First-principles data

TiNbVN3 in Imm2 was studied in TPSS (remark: another spin order may be lower), where its magnetic moment per formula unit equals 0.96 μB.

Within DFT-r2SCAN, Fe4GaGe3 in R3 is found to have a magnetic moment per formula unit of 6.76 μB.

BeZnGa₂As₂Te₂ in No. 3 was studied in DFT-r2SCAN, where its magnetic moment per formula unit equals 0.00 μB.

Ti₂OsTe₄ in No. 8 was studied in r2SCAN+rVV10 (remark: the magnetic order is undecided), where its magnetic moment per formula unit equals 0.00 μB.

LaNi3Cu2 in P6/mmm was studied in DFT-PBEsol, where its magnetic moment per formula unit equals 0.00 μB.

KBeP in No. 62 was studied in r2SCAN+rVV10, where its magnetic moment per formula unit equals 0.00 μB.

CsLuCdTe₃ in No. 63 was studied in DFT-r2SCAN, where its magnetic moment per formula unit equals 0.00 μB.

Within DFT-r2SCAN, V₃Ru₃Pt₂ in No. 47 is found to have a magnetic moment per formula unit of 1.49 μB.

Within DFT-r2SCAN, BaLa in No. 129 is found to have a magnetic moment per formula unit of 0.1 μB.

ScGa(BO₃)₂ in No. 148 was studied in r2SCAN+rVV10, where its magnetic moment per formula unit equals 0.00 μB.

Within r2SCAN+rVV10, AgBe₂InTe₄ in No. 82 is found to have a magnetic moment per formula unit of 0.00 μB.

Within DFT-r2SCAN, Mn₂NiGa in No. 139 (remark: the magnetic order is undecided) is found to have a magnetic moment per formula unit of 0.00 μB.

Within DFT-PBE, ZrP₂ (zirconium diphosphide) in No. 205 is found to have a magnetic moment per formula unit of 0.00 μB.

Within DFT-r2SCAN, Cs₃BiV₂O₈ in No. 164 is found to have a magnetic moment per formula unit of 0.00 μB.

Within DFT-r2SCAN, Cr₄Mn₅ in No. 139 is found to have a magnetic moment per formula unit of 0.00 μB.

Within DFT-r2SCAN, VRu₄Ga₃ in No. 166 is found to have a magnetic moment per formula unit of 0.00 μB.